Calculated properties

Calculations on In₃Mg in Pm3̄m with DFT-r2SCAN yield an energy above hull of 15 meV/atom, a cohesive energy of 2.30 eV/atom, a states at Fermi level of 0.32 per eV per atom, an unenhanced Sommerfeld coefficient of 3.00 mJ/(mol K²) and a density of 6.30 g/cm³.

Calculations on PtRhV₂ in Cmmm with PBEsol+DMFT yield an electronic heat capacity coefficient γ of 12.008 mJ/(mol K²).

With DFT-r2SCAN, we obtain for Mg8IrBi2 in C2/m an energy above hull of 88 meV/atom, a cohesive energy of 2.51 eV/atom, a states at Fermi level of 0.33 per eV per atom, an unenhanced Sommerfeld coefficient of 8.6 mJ/(mol K²), a density of 5.34 g/cm³ and a formation energy with spin-orbit coupling of -0.183 eV/atom.

With DFT-r2SCAN, we obtain for Pd₃In co-doped with Ni (5 of 18 Pd sites) and Pb (2 of 6 In sites) (remark: it fails the test of stability) a volume change on forming from the elements of -10.60 %, a heat of formation of -0.2834 eV/atom and an energy above competing phases of 0.0978 eV/atom.